First-principles data

At the r2SCAN+rVV10 level, La4SnBiTe2 in P2/m (remark: metallic, and in good metals electrons carry most of the heat) shows a bulk over shear modulus of 1.79, a longitudinal sound speed of 3.75 km/s, a transverse sound speed of 2.12 km/s, a mean sound speed of 2.36 km/s, a Debye temperature of 215 K and a minimum lattice thermal conductivity of 0.42 W/(m K). According to r2SCAN, KBS₄O₁₄ in Cc has a bulk over shear modulus of 1.81, a longitudinal sound speed of 3.08 km/s, a transverse sound speed of 1.73 km/s, a mean sound speed of 1.93 km/s, a Debye temperature of 235 K and a minimum lattice thermal conductivity of 0.61 W/(m K). According to r2SCAN+U, barium nickel oxide (BaNiO₂) in Cmcm has a bulk over shear modulus of 2.75, a longitudinal sound speed of 4.57 km/s, a transverse sound speed of 2.26 km/s, a mean sound speed of 2.54 km/s, a Debye temperature of 302 K and a minimum lattice thermal conductivity of 0.81 W/(m K). According to r2SCAN, the Ti-Pd-In compound TiPd₄In₃ in P4/mmm (remark: metallic, and in good metals electrons carry most of the heat) has a bulk over shear modulus of 3.69, a longitudinal sound speed of 4.38 km/s, a transverse sound speed of 1.95 km/s, a mean sound speed of 2.20 km/s, a Debye temperature of 255 K and a minimum lattice thermal conductivity of 0.70 W/(m K).